Simulation summary

We ran r²SCAN on AgNiZr in P4/nmm and found that its field gradient Vzz (Zr) is 3.66 ×10²¹ V/m², its field gradient's asymmetry (Zr) is 0.00, its quadrupole coupling size (Zr) is 15.6 MHz, its highest NQR line (Zr) is 4.67 MHz, its field gradient Vzz (Ni) is -1.08 ×10²¹ V/m² and its field gradient's asymmetry (Ni) is 0.00.
We ran r²SCAN on Hf4N3 in R3m and found that its magnetisation is 0.086 T and its spin polarisation at Fermi level is -69 %.
When Au4CuPd2 in C2/m is calculated with r²SCAN, the bulk modulus is 164 GPa.
We ran HSEsol on a Ge2Bi2Se5(010) slab in Cm (8.6 Å thick film) and found that its calculated smallest direct gap is 0.741 eV.
When Sn2Ge3Se2Te2S in Cm is calculated with r²SCAN, the formation energy is -0.16 eV/atom.
When the Li_Be defect in BeHg2Te3 in Cmc2_1 is calculated with a hydrogen-like model (on r²SCAN+rVV10's band mass) (remark: a hydrogen-like estimate), the defect's acceptor level, above the valence-band top is 0.02 eV and the defect's deepest level, from the nearer band edge is 0.02 eV.
We ran r²SCAN on NiIrO4 in Cmmm and found that its volume is 10.2 Å³/atom.
We ran MACE-MPA-0 (machine-learned potential) on Sc2TiS4 in Cmmm and found that its formation energy is -1.76 eV/atom.
We ran r²SCAN on WTa2Ba4O12 in R3m (temp. 600 K) and found that its lattice thermal conductivity is 1.8 W/(m K), its isotopically pure lattice thermal conductivity is 1.8 W/(m K), its lattice thermal conductivity in 100 nm grains is 1.7 W/(m K), its lattice thermal diffusivity is 0.67 mm²/s, its isochoric heat capacity is 2.71 MJ/(m³ K) and its heat capacity weighted anharmonic linewidth percent of frequency is 5.3.
We ran r²SCAN on Ga5Mn2V in I4/mmm and found that its absorption of a small sphere in water (400 to 700 nm) is 12 μm²/μm³ and its absorption of a small sphere in water (700 to 1350 nm) is 4.1 μm²/μm³.
We ran r²SCAN on Sc2NiPt3 in Cmmm (remark: metallic, and in good metals electrons carry most of the heat) and found that its bulk over shear modulus is 2.32, its longitudinal sound speed is 4.65 km/s, its transverse sound speed is 2.43 km/s, its mean sound speed is 2.72 km/s, its Debye temperature is 325 K and its minimum lattice thermal conductivity is 0.85 W/(m K).
We ran r²SCAN+rVV10 shifted to the HSE06 gap on Ba2HOBr in Cmme and found that its refractive index at long wavelengths is 1.87, its electronic permittivity is 3.49, its refractive index at 589 nm is 1.91, its birefringence at long wavelengths is 0.035, its birefringence at 589 nm is 0.040 and its Abbe number is 29.
We ran r²SCAN+rVV10 on Ca3Bi2 in P-3m1 and found that its electron mass (in the ab plane) is 0.71 m_e and its electron mass (along c) is 0.54 m_e.
When CH7Ga3O in P-1 is calculated with rVV10, the calculated smallest direct gap is 2.639 eV.
When TiBaF5 in C2/c is calculated with r²SCAN+U, the isochoric specific heat at 298 K is 0.543 J/(g K).
When Er2O2S in P-3m1 is calculated with HSE06 (remark: 4f levels left out), the calculated band gap is 4.15 eV.
We ran r²SCAN on ScKO2 in P6_3/mmc and found that its onset of strong absorption (10 per μm) is 4.951 eV, its reflectance at 589 nm is 10.71 %, its refractive index at 589 nm is 1.973, its extinction coefficient at 589 nm is 0.000, its refractive index at 193 nm is 2.088 and its extinction coefficient at 193 nm is 0.679.
When ordered Hf0.5Ti0.5Ir3 in P4/mmm is calculated with r²SCAN, the states at the Fermi level per eV per atom of its element (Hf 5d) is 0.27, the states at the Fermi level per eV per atom of its element (Ti 3d) is 0.48 and the states at the Fermi level per eV per atom of its element (Ir 5d) is 0.69.
When TaCo2B2 in P21/m is calculated with r²SCAN, the mean interband ε2 from 800 to 2500 nm is 36.
We ran the study of a defect (r²SCAN, against HSE06's band edges) on the Ni_Cu defect in HgCuAgGeS4 in I-4 and found that its defect's formation energy in mid-gap, under the growth that favours it is 0.23 eV.
We ran vdW-DF-cx on CdBi2S4 in C2/m and found that its calculated band gap is 1.23 eV.
When electrons in Ag6TaVS8 in P-4m2 is calculated with HSE06 + SOC, the Seebeck coefficient at 900 K (doping 1e+18 per cm³) is -771 μV/K, the Seebeck coefficient at 900 K (doping 1e+19 per cm³) is -572 μV/K, the Seebeck coefficient at 900 K (doping 1e+20 per cm³) is -373 μV/K and the Seebeck coefficient at 900 K (doping 1e+21 per cm³) is -169 μV/K.
When SrAu4Zn2Al in R-3m is calculated with r²SCAN, the formation energy is -0.44 eV/atom.
We ran MACE-MPA-0 (machine-learned potential) on AlZnPtRu in F-43m and found that its lowest optical phonon at the zone centre (negative if imaginary) is 160.8 cm⁻¹.